{"formula": "Ti2B", "sg": "#140", "xc": "DFT-r2SCAN", "unit-cell volume (Z = 4) [Å³]": 151.6}
{"formula": "LiLaO(OH)2", "sg": "P21/m", "xc": "DFT-HSE06", "unit-cell volume (28 atoms) [Å³]": 423.6}
{"formula": "BiNaCs2Br6", "sg": "#225", "xc": "DFT-r2SCAN", "unit-cell volume (40 atoms) [Å³]": 1502, "volume per atom [Å³]": 37.56}
{"formula": "TiCuSbS4", "sg": "#11", "xc": "r²SCAN+rVV10", "unit-cell volume (14 atoms) [Å³]": 288.3}
{"formula": "Sn", "sg": "Pm-3m", "xc": "DFT-PBEsol", "unit-cell volume (1 atom) [Å³]": 27.97, "volume per atom [Å³]": 27.97}
{"formula": "wurtzite boron phosphide", "xc": "vdW-DF-cx", "unit-cell volume (Z = 2) [Å³]": 47.70}
{"formula": "Ir2RhNi2", "sg": "#12", "xc": "r²SCAN+rVV10", "unit-cell volume (Z = 2) [Å³]": 125.9}
{"formula": "Sr4FeMoO8", "sg": "C2/m", "xc": "r²SCAN+U", "unit-cell volume (Z = 2) [Å³]": 390.0}
{"formula": "In5HgZrLu", "sg": "#123", "xc": "DFT-r2SCAN", "unit-cell volume [Å³]": 182.3, "number of formula units Z": 1}
{"formula": "IrSbP", "sg": "#14", "xc": "SevenNet-0 (machine-learned potential)", "unit-cell volume (Z = 4) [Å³]": 230.7, "volume per atom [Å³]": 19.22}
{"formula": "Zr2HfO6", "sg": "Immm", "xc": "DFT-PBEsol", "unit-cell volume [Å³]": 193.4, "number of atoms in the cell": 18}
{"formula": "NiZnHf", "sg": "#107", "xc": "PET-OMat-S (machine-learned potential)", "unit-cell volume [Å³]": 92.25, "number of atoms in the cell": 6}